Q: What does r²SCAN give for amorphous Y40Al35Hf25 oxide (remark: a learned potential made the glass)?
A: The ε_s is 15.034.

Task: estimate the r²SCAN result for Nb0.59Ti0.24Ta0.11Ba0.06Ox glass (remark: a learned potential made the glass).
Answer: ε_s 23.324